Calculated properties

NaGeSb in No. 156 by PBEsol -> unit cell volume 82.28 Å³, number of formula units Z 1
YLuInO<sub>2</sub> in No. 107 by PBEsol -> unit cell volume (Z = 2) 194.7 Å³
Ba2 Co1 Mo1 O6 in Fm-3m, no. 225 by PBE -> unit cell volume 534.0 Å³, number of formula units Z 4
Ga<sub>4</sub>In<sub>2</sub>As<sub>5</sub>Sb in No. 156 by GFN1-xTB (tight binding) -> unit cell volume (12 atoms) 306.7 Å³
CuH in No. 186 by rVV10 -> unit cell volume 33.28 Å³, number of formula units Z 2, volume per atom 8.320 Å³
Sn<sub>2</sub>PbSi<sub>5</sub> in No. 6 by PET-OMat-S (machine-learned potential) -> unit cell volume (Z = 1) 210.0 Å³, volume per atom 26.25 Å³
Li<sub>3</sub>TaO<sub>4</sub> in No. 13 by r2SCAN+rVV10 -> unit cell volume 147.2 Å³, number of formula units Z 2
CaPd<sub>2</sub>O<sub>2</sub>(SeO<sub>4</sub>) in No. 2 by r2SCAN -> unit cell volume 1094 Å³, number of atoms in the cell 80